DFT results

Cd8S3Se5 [C2/m] / DFT (r2SCAN) / volume of the conventional unit cell 706.2 Å³ / number of formula units Z 2